DFT results

At the r²SCAN level, ordered Ba<sub>0.5</sub>Sr<sub>0.5</sub>In in Pmm2, no. 25 shows a volume-normalised absorption cross-section of a small spherical particle in water over 400–700 nm of 20 μm²/μm³ and a volume-normalised absorption cross-section of a small spherical particle in water over 700–1350 nm of 6.7 μm²/μm³.